DFT (PBEsol) predicts that zinc-blende BP has a volume of the conventional unit cell (8 atoms) of 92.41 Å³.
r2SCAN+rVV10 predicts that Ag1 S2 Sb1 (space group No. 11) has a volume of the conventional unit cell (Z = 2) of 175.7 Å³.
r2SCAN meta-GGA gives Ca1 N3 Si1 Ti4 (space group No. 129) a volume of the conventional unit cell of 488.2 Å³ and a number of formula units Z of 4.
r2SCAN+D3(BJ) gives As1 Sb1 Se2 Te1 (space group No. 10) a volume of the conventional unit cell (10 atoms) of 267.2 Å³.